DFT results

V3B4As [P-6m2] / r²SCAN / ΔHf: -0.73 eV/atom
Sr2CaICl5 [Pca2_1] / r²SCAN+rVV10 / ΔHf: -2.70 eV/atom
Ba3Hf3O6(BO3)2 [P-62m] / r²SCAN / ΔHf: -3.41 eV/atom
Cs2CdZrSe4 [Fddd] / r²SCAN / ΔHf: -1.39 eV/atom
Na5Cr2Nb3O10 [P-6m2] / r²SCAN / ΔHf: -2.35 eV/atom
rock-salt lanthanum monotelluride [Fm-3m] / PBEsol / ΔHf: -1.56 eV/atom [measured: formation enthalpy = -279.2 kJ/mol (298 K, Knudsen effusion mass spectrometry)]
Rh2MnPb [Fm-3m] / r²SCAN / ΔHf: -0.28 eV/atom
K4P2O7 (tetrapotassium pyrophosphate) [P-31m] / r²SCAN / ΔHf: -2.41 eV/atom [measured: K4P2O7 (phase not stated): formation enthalpy = -3202 kJ/mol, or -2.553 eV/atom]
LaPdAuSnGe [P4/nmm] / r²SCAN / ΔHf: -0.78 eV/atom
NbSe2 (niobium diselenide) [P6_3/mmc] / LDA / ΔHf: -0.90 eV/atom
NbWO4 [P2_1] / r²SCAN / ΔHf: -2.42 eV/atom
CdNiF5 [C2/c] / r²SCAN+U / ΔHf: -2.12 eV/atom